First-principles data

Task: estimate the PBEsol result for 15R-ZnS (uniaxial strain ε = +3.6% along [11-20]).
Answer: computed lowest direct bandgap 2.010 eV
Measurements on unstrained ZnS (zincblende, F-43m) find a band gap of 3.54 eV (300 K, direct).

Task: estimate the LDA result for rhombohedral Al2InSc4N7 in R-3m.
Answer: computed lowest direct bandgap 1.442 eV

Q: What does DD-PBE0 give for Na2SrBe2F8 in R-3m (+3.6% shear strain between [11-20] and [1-100])?
A: The computed lowest direct bandgap is 13.17 eV.

Task: estimate the HSE06 result for cubic PdFr2H6 in Fm-3m.
Answer: computed lowest direct bandgap 4.395 eV

Task: estimate the DD-RSH-CAM result for C22H14N2 in P21/c (at 3 GPa).
Answer: computed lowest direct bandgap 3.329 eV

Q: What does optB88-vdW give for tetragonal BiCaK in P4/nmm?
A: The computed lowest direct bandgap is 1.185 eV.

Q: What does HSE06 give for BeCu2SiSe4 in I-42m?
A: The computed lowest direct bandgap is 1.761 eV.

Q: What does CAM-B3LYP+SOC give for rhombohedral Hg3MgS2Se2 in R3m?
A: The computed lowest direct bandgap is 2.650 eV.

Task: estimate the HSE06 result for cubic Cu3SbS4 in P-43m (remark: doubtful).
Answer: computed lowest direct bandgap 0.632 eV
In the lab, Cu3SbS4 (famatinite, I-42m) shows a band gap of 0.74 eV (298 K).

Task: estimate the HSE06 result for rhombohedral Tl2PbCaSe2I2 in R3m (lattice fixed to that of CaPbTl2Se2Br2).
Answer: computed lowest direct bandgap 1.788 eV

Q: What does DD-r2SCANH give for monoclinic AlInSe3 in Cc?
A: The computed lowest direct bandgap is 2.626 eV.

Q: What does SCAN0 give for tetragonal Al2LuLaO6 in P4/mmm (under 3 GPa)?
A: The computed lowest direct bandgap is 6.309 eV.

Q: What does evGW0@r2SCAN give for orthorhombic TiZrGe2O8 in Immm?
A: The computed lowest direct bandgap is 3.512 eV.

Task: estimate the HSE06+D3 result for trigonal Al2Ca2Se5 in P-3m1 (under biaxial strain of +0.5% in the (0001) plane).
Answer: computed lowest direct bandgap 1.665 eV, E(ε) − E(0) 0.385 meV per atom and mean in-plane stress σ∥ (positive = tensile) 0.486 GPa

Q: What does DD-r2SCANH give for CdHgZnSe3 in Cm?
A: The computed lowest direct bandgap is 1.220 eV.

Q: What does r2SCAN+rVV10 give for cubic VAu3Se4 in P-43m (under biaxial strain of -0.75% in the (110) plane)?
A: The computed lowest direct bandgap is 0.946 eV.

Task: estimate the LDA result for monoclinic Zn2Cd4SeS3Te2 in C2 (-4.5% (001) biaxial strain, out-of-plane dimension fixed).
Answer: computed lowest direct bandgap 0.634 eV

Q: What does HSE06 give for monoclinic GaBaH5 in P21?
A: The computed lowest direct bandgap is 4.468 eV.

Q: What does revPBE0+SOC give for ScAlN2 in Pmmn?
A: The computed lowest direct bandgap is 2.783 eV.

Task: estimate the HSE06 result for La2TaNbO8 in P2 (+1.5% shear strain between [100] and [010]).
Answer: computed lowest direct bandgap 5.378 eV, directional harmonic mean hole mass ⟨1/mh*⟩⁻¹ 1.784 mₑ, E(ε) − E(0) 0.558 meV per atom and shear stress τ 0.865 GPa

Q: What does HSE06 give for MgPb2SeTe2 in Immm?
A: The computed lowest direct bandgap is 1.353 eV and the directional harmonic mean hole mass ⟨1/mh*⟩⁻¹ is 0.201 mₑ.

Task: estimate the r2SCAN result for rhombohedral Al4ZnMgSe8 in R3m.
Answer: computed lowest direct bandgap 1.388 eV

Q: What does DD-r2SCANH give for cubic CsBr in Pm-3m (lattice fixed to that of TlBr)?
A: The computed lowest direct bandgap is 6.939 eV.
Experiment gives unstrained CsBr (CsCl type, Pm-3m) a band gap of 7.3 eV (mostly low-temperature values).

Task: estimate the HSE06+D3(BJ) result for monoclinic C7H8O in P21.
Answer: computed lowest direct bandgap 5.351 eV and directional harmonic mean hole mass ⟨1/mh*⟩⁻¹ 2.226 mₑ